K2Sn(NH2)6 (space group R-3, No. 148) was studied in r2SCAN, where its frequency of the highest polar LO mode equals 3505 cm-1. barium strontium aluminum arsenide (Ba2SrAl2As4) (space group C2/m, No. 12) was studied in r2SCAN and r2SCAN+rVV10, where its frequency of the highest polar LO mode equals 376 cm-1. Within r2SCAN, lanthanum rhodium fluoride (LaRhF6) (space group Fm-3m, No. 225) (remark: has imaginary modes) is found to have a frequency of the highest polar LO mode of 621 cm-1. Within r2SCAN, LiBr·H2O (space group Cmcm, No. 63) is found to have a frequency of the highest polar LO mode of 3577 cm-1. antiferroelectric PMW was studied in r2SCAN, where its frequency of the highest polar LO mode equals 867 cm-1. Within r2SCAN and r2SCAN+rVV10, calcium tin selenide (Ca3SnSe4) (space group P4/mmm, No. 123) is found to have a frequency of the highest polar LO mode of 252 cm-1. La2MgSiO6 (space group R-3) was studied in r2SCAN, where its frequency of the highest polar LO mode equals 757 cm-1. Rb4OBr2 (space group I4/mmm) was studied in r2SCAN and r2SCAN+rVV10, where its frequency of the highest polar LO mode equals 302 cm-1. Within r2SCAN and r2SCAN+rVV10, BiGaS3 (space group Ama2) is found to have a frequency of the highest polar LO mode of 399 cm-1. Within r2SCAN and r2SCAN+rVV10, CsSbS2 (space group P21/c) is found to have a frequency of the highest polar LO mode of 374 cm-1. Within r2SCAN, Ag2ZnSiO4 (space group Pc, No. 7) is found to have a frequency of the highest polar LO mode of 955 cm-1. Zn4O3S (space group I-42m, No. 121) was studied in r2SCAN, where its frequency of the highest polar LO mode equals 526 cm-1.